First-principles data

1. In3GaTe4 (Cmmm): DFT-r2SCAN unit cell volume 466.3 Å³, number of atoms in the cell 16, volume per atom 29.15 Å³
2. PbSc2TiO6 (R32): PET-MAD-S 1.6+D3(BJ) (machine-learned potential) unit cell volume (hexagonal axes) 378.2 Å³, number of atoms in the cell 30, volume per atom 12.61 Å³
3. monoclinic TlGaSe2: DFT-r2SCAN unit cell volume (Z = 16) 1832 Å³
4. 1T-HfS2 (P-3m1): vdW-DF-cx unit cell volume 65.22 Å³, number of formula units Z 1
5. SrPbZnO2ICl (Cm): DFT-r2SCAN unit cell volume 330.2 Å³, number of atoms in the cell 14, volume per atom 23.58 Å³
6. KNbO2 (P63/mmc): r²SCAN+rVV10 unit cell volume 100.0 Å³, number of formula units Z 2
7. V4AuZnC2 (P-6m2): DFT-r2SCAN unit cell volume (8 atoms) 96.72 Å³
8. PbMo2O6 (P4/mmm): DFT-r2SCAN unit cell volume 118.3 Å³, number of atoms in the cell 9